Simulation summary

According to PBEsol, LiIrTe2 (R-3m) has a θD from the mean sound velocity of 191.8 K.

According to PBEsol, Mo3CAs (Cmcm) has a θD from the mean sound velocity of 416.6 K.

According to HSE06, Ba2YZrO6 (C2/m) has a θD from the mean sound velocity of 416.2 K.

According to r2SCAN, Cd3Zn2TeSe4 (Cm) has a θD from the mean sound velocity of 206.1 K.

According to r2SCAN, Cs5AgAs2 (R-3m) has a θD from the mean sound velocity of 107.8 K.

According to PBEsol, BaC2 (C2/c) has a θD from the mean sound velocity of 171.5 K.

According to r2SCAN, ScAsO3 (R3m) has a θD from the mean sound velocity of 399.1 K.

At the SevenNet-l3i5 (machine-learned potential) level, CsKRuI6 (F-43m) (superlattice with 1/1 periodicity) shows a θD from the mean sound velocity of 81.12 K.

At the PBEsol level, Ba3SiSe (Imma) shows a θD from the mean sound velocity of 138.5 K.

According to PET-OMAD-S (machine-learned potential), HgAl2Te2Se2 (P1) has a θD from the mean sound velocity of 194.2 K.

At the PBEsol level, GaAl2Sb3 (P3m1) shows a θD from the mean sound velocity of 271.9 K.

According to PBEsol, TaCoIrNi (Pmmm) has a θD from the mean sound velocity of 432.4 K.